{"compound": "Zr6SnBi", "space_group": "Pm-3, #200", "method": "r2SCAN", "formation energy per atom [eV atom⁻¹]": -0.33}
{"compound": "A15 Nb3Si", "space_group": "Pm-3n, #223", "method": "HSE06", "remark": "doubtful: it includes the strain energy of another functional's geometry", "formation energy per atom [eV atom⁻¹]": -0.47}
{"compound": "Cu2(SeO3)2·H2O", "space_group": "P21/c, #14", "method": "r2SCAN", "formation energy per atom [eV atom⁻¹]": -0.85}
{"compound": "NaCuZrSe3", "space_group": "Pnma, #62", "method": "r2SCAN", "formation energy per atom [eV atom⁻¹]": -1.26}
{"compound": "WCo5", "space_group": "Amm2", "method": "r2SCAN", "formation energy per atom [eV atom⁻¹]": 0.16}
{"compound": "FeCo47Si23B", "space_group": "P1, #1", "method": "r2SCAN", "formation energy per atom [eV atom⁻¹]": -0.30}
{"compound": "Cs2CaCd2Se4", "space_group": "C2/m, #12", "method": "r2SCAN+rVV10", "formation energy per atom [eV atom⁻¹]": -1.38}
{"compound": "ScZr2Ti3N6", "space_group": "C2/m", "method": "r2SCAN", "formation energy per atom [eV atom⁻¹]": -1.95}
{"compound": "FrLi2Bi", "space_group": "Pmmn, #59", "method": "r2SCAN+rVV10", "formation energy per atom [eV atom⁻¹]": -0.59}
{"compound": "PdAu5Ga2Bi2", "space_group": "P3m1, #156", "method": "r2SCAN", "remark": "doubtful: it includes the strain energy of another functional's geometry", "formation energy per atom [eV atom⁻¹]": -0.04}
{"compound": "Zn(N3)2", "space_group": "P21/c", "method": "HSE06+D3", "formation energy per atom [eV atom⁻¹]": 0.44, "observed": "Zn(N3)2 (phase not stated): formation enthalpy = 52 kcal/mol (298.15 K)"}
{"compound": "Mg15NiO16", "space_group": "P42/mmc", "method": "r2SCAN0", "formation energy per atom [eV atom⁻¹]": -2.18}
{"compound": "Cs2Ba3(P2O7)2", "space_group": "P212121, #19", "method": "PBE+D3", "formation energy per atom [eV atom⁻¹]": -2.68}
{"compound": "Rb2PbSnBr6", "space_group": "P21/c, #14", "method": "r2SCAN+rVV10", "formation energy per atom [eV atom⁻¹]": -1.38}
{"compound": "CaMgMnO4F", "space_group": "C2/c", "method": "r2SCAN+U", "formation energy per atom [eV atom⁻¹]": -2.65}
{"compound": "tricadmium silicate (Cd3SiO5)", "space_group": "P4/nmm, #129", "method": "r2SCAN+rVV10", "formation energy per atom [eV atom⁻¹]": -1.94}